Simulation summary

When Al0.625In0.375As/In0.9375Ga0.0625As0.4375P0.5625, strained to InAs0.1875P0.8125 (001) is calculated with HSE06+SOC, the conduction-band edge of In0.9375Ga0.0625As0.4375P0.5625 above that of Al0.625In0.375As is -0.585 eV, the valence-band edge of Al0.625In0.375As above that of In0.9375Ga0.0625As0.4375P0.5625 is -0.0356 eV, the theoretical band gap of Al0.625In0.375As is 1.53 eV and the theoretical band gap of In0.9375Ga0.0625As0.4375P0.5625 is 0.913 eV.

We ran HSE06+SOC on Ga0.4375In0.5625As/Al0.375In0.625As, strained to In0.5Al0.5As (001) and found that its conduction-band edge of Al0.375In0.625As above that of Ga0.4375In0.5625As is 0.373 eV, its valence-band edge of Ga0.4375In0.5625As above that of Al0.375In0.625As is 0.175 eV, its theoretical band gap of Ga0.4375In0.5625As is 0.605 eV and its theoretical band gap of Al0.375In0.625As is 1.15 eV.

When GaP0.4375As0.5625/Ga0.75In0.25P, strained to GaAs (001) is calculated with HSE06+SOC, the conduction-band edge of Ga0.75In0.25P above that of GaP0.4375As0.5625 is 0.002 eV, the valence-band edge of GaP0.4375As0.5625 above that of Ga0.75In0.25P is 0.245 eV, the theoretical band gap of GaP0.4375As0.5625 is 1.672 eV and the theoretical band gap of Ga0.75In0.25P is 1.919 eV.

We ran a dielectric-dependent hybrid+SOC on PbTiO3/Ag0.5K0.5NbO3, strained to PbTiO3 (001) (remark: this method failed a lab check: barrier for electrons) and found that its conduction-band edge of Ag0.5K0.5NbO3 above that of PbTiO3 is -0.417 eV.